With PBEsol, with HSE06's band energies, we obtain for zinc-blende beryllium selenide (space group F-43m) (carriers: holes) a hole mobility μ_h along the most favorable axis, calculated with full matrix elements of 260 cm²/(V s), a weighted hole mobility μ(m*_DOS/m_e)^(3/2) of 220 cm²/(V s), a hole transport lifetime τ_tr of 84 fs, a thermopower magnitude at a hole density of 10¹⁸ cm⁻³ from the same model of 430 μV K⁻¹, an acoustic scattering fraction of the p-type resistivity ρ_ac/ρ (nearest 5%) of 25 % and a HSE06 valence-band density-of-states mass of 0.90 m₀.